Computed values

formula & symmetry & system & method & remark & result \\
\hline
4H-silicon carbide & No. 186 & carbon-site cadmium (Cd$_{\mathrm{C}}$), Wyck. 2b, frac. coords. 1/3 2/3 0.44 & DD-RSH-CAM & further charges may be stable & emission width at 300 K (electron capture at charge +2) 0.33 eV \\
Al$_{7}$GaN$_{8}$ & No. 8 & aluminum vacancy (V$_{\mathrm{Al}}$), Wyckoff position 4b at (0.33, 0.25, 0.17) & r2SCAN with HSE06 band edges & further charges may be stable & emission width at 300 K (electron capture at charge -2) 0.58 eV \\
2H-MoS2 & P63/mmc & K on Mo's site & r2SCAN+rVV10 with HSE06 band edges & further charges may be stable & emission width at 300 K (electron capture at charge -1) 0.22 eV \\
MoY$_{6}$O$_{12}$ & No. 148 & interstitial hydrogen atom (H$_{\mathrm{i}}$) & r2SCAN with HSE06 band edges & further charges may be stable & emission width at 300 K (hole capture at charge 0) 0.63 eV \\
LiNbO3-type magnesium metatitanate & No. 161 & oxygen-site fluorine (F$_{\mathrm{O}}$) & r2SCAN with HSE06 band edges & further charges may be stable & emission width at 300 K (hole capture at charge 0) 0.67 eV \\
spinel magnesium scandium sulfide & - & magnesium-site cobalt (Co$_{\mathrm{Mg}}$) & r2SCAN with HSE06 band edges & - & emission width at 300 K (electron capture at charge +1) 0.35 eV \\
beta-tellurium dioxide & - & tellurium-site tin (Sn$_{\mathrm{Te}}$) & r2SCAN+rVV10 with HSE06 band edges & further charges may be stable & emission width at 300 K (hole capture at charge -2) 0.60 eV \\
calcite-type zinc carbonate & - & oxygen-site nitrogen (N$_{\mathrm{O}}$) & r2SCAN with HSE06 band edges & - & emission width at 300 K (electron capture at charge 0) 0.86 eV \\
Bi$_{6}$HfO$_{16}$P$_{2}$ & No. 5 & hafnium antisite on the bismuth site (Hf$_{\mathrm{Bi}}$), 4c position, (x, y, z) = (0.17, 0.5, 0.68) & r2SCAN with HSE06 band edges & further charges may be stable & emission width at 300 K (hole capture at charge 0) 0.70 eV \\